{"compound": "TiFeCo2Ir2Ga2", "space_group": "No. 115", "method": "r2SCAN+SOC", "orbital moments (spins along a, Ir) [μB]": 0.010}